Calculated properties

Q: What does DFT-HSE06 give for Cd₅MnBr₁₂ (space group C2/m)?
A: The calculated bandgap energy is 3.85 eV.

Task: estimate the DFT-r2SCAN result for ScHfW₄ (space group F-43m).
Answer: heat of formation -0.04 eV per atom

Task: estimate the r²SCAN+D3(BJ) result for the (100) surface plane of Pt₄Si (space group P4/nmm) (3.9 Å slab).
Answer: vacuum work function 5.22 eV

Q: What does the study of a defect (r²SCAN, along one configuration coordinate) give for Cr on Al's site in Al4C2SeS (space group I-4)?
A: The full width at half height of the defect luminescence band at 300 K is 0.39 eV and the defect electron-phonon coupling strength (Huang-Rhys S) is 7.5.

Q: What does r²SCAN+D3(BJ) give for the (010) surface plane of YNb₂O₆ (space group C2/m) (7.6 Å slab)?
A: The vacuum work function is 3.27 eV.

Task: estimate the DFT-HSE06 result for a Be_{B} center in triclinic Mg₂B₂O₅ (atomic position 2i: 0.16, 0.12, 0.83) (remark: further charges may be stable).
Answer: charge-state transition level (+/0) referenced to the VBM 0.69 eV, donor ionization energy (+/0) 6.48 eV, acceptor ionization energy (0/-) 1.27 eV and charge-state transition level (0/-) under the CBM 5.91 eV

Task: estimate the r²SCAN+rVV10 result for C₄H₆CuO₆ (space group P2₁/c).
Answer: O 2p orbital occupancy per atom 4.7 and centre of gravity of the occupied O 2p states with respect to the top of the valence band -4.35 eV

Task: estimate the DFT-r2SCAN result for Mg₅Co₆Al (space group Immm).
Answer: mass density 4.855 g/cm^3, mean nearest-neighbour distance 2.450 Å, cell parameter a 4.467 Å, lattice parameter b 5.797 Å, unit-cell parameter c 13.27 Å and average first-shell bond length around the Co site 2.766 Å

Q: What does DFT-r2SCAN give for AgBiSn₂S₄ (space group P2/m)?
A: The heat of formation is -0.32 eV per atom.

Q: What does DFT-r2SCAN give for Cs2SrAs2O6 (space group R-3m)?
A: The electron effective mass in the ab plane is 0.74 mₑ and the m_e*[001] is 0.91 mₑ.

Q: What does r²SCAN+U give for SrCeO₂Br (space group Cmc2₁)?
A: The ⟨q_Bader⟩(Sr) is 1.59 e, the ⟨q_Bader⟩(Ce) is 2.01 e, the ⟨q_Bader⟩(O) is -1.38 e and the ⟨q_Bader⟩(Br) is -0.84 e.

Q: What does optB88-vdW give for LiInGe (space group F-43m) (constrained to the LiInSn lattice)?
A: The B_0 is 14 GPa.

Task: estimate the DFT-r2SCAN result for BaPdZn (space group P6₃/mmc).
Answer: N(E_F) 0.49 per eV per atom

Task: estimate the DFT-r2SCAN result for ScZn₈ (space group I4/mmm).
Answer: calculated bandgap energy 0.00 eV

Q: What does DFT-r2SCAN give for BaMg₄Ag₂Au (space group R-3m)?
A: The L* is 87, the a* is 1, the colour coordinate b* is 0.00 and the CIELAB chroma C* is 1.

Q: What does r²SCAN+DMFT at 600 K with a fixed double counting, paramagnetic give for Ti₆Nb₃Mn₁₂AlSn₂ (space group P-3m1) (double counting: fixed, bands: r2scan, kelvin: 600)?
A: The paramagnetic DMFT band gap is 0.0 eV and the max. local √⟨m_z²⟩ (DMFT) is 2.37 μB.

Q: What does r²SCAN + SOC give for electron carriers in Rb₃(B₁₂H₁₂)Br (space group R-3m)?
A: The thermoelectric power at 300 K and a carrier density of 1e+18 cm⁻³ is -385 μV K⁻¹, the thermoelectric power at 300 K and a carrier density of 1e+19 cm⁻³ is -196 μV K⁻¹ and the thermoelectric power at 300 K and a carrier density of 1e+20 cm⁻³ is -60 μV K⁻¹.

Q: What does DFT-HSE06 give for a neutral Ru_{Zr} center in ZrNbRu₂ (space group P4/mmm) (32-site supercell)?
A: The average DOS within approximately ±0.4 eV of the Fermi level is 0.343 states/eV per atom.

Q: What does DFT-r2SCAN give for Gd₂OSeF₂ (space group P6₃/m)?
A: The u_rms of Gd along c at 298 K is 0.066 Å, the u_rms,⊥c(Gd, 298 K) is 0.072 Å, the u_rms of O along c at 298 K is 0.075 Å, the u_rms,⊥c(O, 298 K) is 0.078 Å, the u_rms of Se along c at 298 K is 0.080 Å and the u_rms,⊥c(Se, 298 K) is 0.081 Å.

Task: estimate the PBE0 result for a nearest-neighbor Be_{B}–Mg_{B} pair in cubic BN.
Answer: acceptor ionization energy (0/-) 0.89 eV and charge-state transition level (-/2-) referenced to the VBM 2.20 eV

Q: What does r²SCAN+rVV10 give for C₁₈H₁₀S₂ (space group P2₁/c)?
A: The energy above hull (E_hull) is 159 meV atom⁻¹, the E_coh is 5.56 eV per atom and the mass density is 1.57 g/cm^3.

Q: What does DFT-r2SCAN give for Nb2Fe5GeB2 (space group P4/mbm)?
A: The elastic constant C11 is 384 GPa, the elastic constant C12 is 129 GPa, the elastic constant C13 is 120 GPa, the elastic constant C33 is 281 GPa, the elastic constant C44 is 147 GPa and the elastic constant C66 is 139 GPa.

Q: What does DFT-HSE06 give for Hf₂MoPd (space group Fm-3m)?
A: The calculated bandgap energy is 0.00 eV.

Q: What does r²SCAN+D3(BJ) give for TaSe2 (space group P-6m2) (-3% biaxial strain in the (0001) plane, other dimensions held)?
A: The minimum optical phonon frequency ω_min at the Γ point (imaginary modes negative) is 15.86 1/cm.